PdRh3Ni4As2P2 (space group P1) was studied in HSE06 (remark: doubtful: it includes the strain energy of another functional's geometry), where its ΔE vs. I4mm order equals -1.516 meV per atom.